Task: estimate the r2SCAN result for the Mössbauer hyperfine parameters of 193Ir in LaMg₄Ir in Pmma.
Answer: Ir IS vs. Ir metal 1.33 mm/s